r2SCAN meta-GGA run on Au2Zn (P6_3/mmc) finished: formation energy = -0.2 eV atom⁻¹
HSE06+D3 run on silicon monotelluride (Pnma) finished: formation energy = 0.2 eV atom⁻¹
r2SCAN meta-GGA run on Ba2AgZn4Si3 (P-4m2) finished: formation energy = -0.3 eV atom⁻¹
PBEsol+SOC run on B5N3As2 (Imm2) finished: formation energy = -0.3 eV atom⁻¹